Computed values

monoclinic Ca2 Fe2 N1 P2 [No. 12] / r²SCAN / mean Bader charge on calcium atoms: 1.45 e / mean Bader charge on iron atoms: 0.70 e / mean Bader charge on phosphorus atoms: -1.35 e / mean Bader charge on nitrogen atoms: -1.60 e